compound	method	volume [Å³ per atom]
wolframite-type gallium tantalate	r2SCAN meta-GGA	11